Simulation summary

compound	symmetry	method	lower wavelength bound of a waveguide's anomalous-dispersion regime [nm]
AgZn2AlTe4	I-42m	MPB, on r2SCAN+rVV10 with the gap of HSE06	799